First-principles data

At the HSE06 hybrid DFT level, Cu2ZnSiTe3S (Cm) shows a highest Γ-point phonon frequency without LO–TO splitting (HSE06) of 446 cm-1, a HSE06 differential Raman cross section per unit volume of the most intense peak between 150 and 450 cm⁻¹ of 3798.8 10⁻⁹ per cm and steradian, a HSE06-calculated total Raman efficiency S_tot in the 150–450 cm⁻¹ window without LO lines of 7943.6 10⁻⁹ per cm and steradian, a fraction of the full spectrum's integrated Raman intensity due to the strongest line from 150 to 450 cm⁻¹, calculated with HSE06 of 38 % and a position of the strongest Raman peak between 150 and 450 cm⁻¹ (HSE06) of 227 cm-1.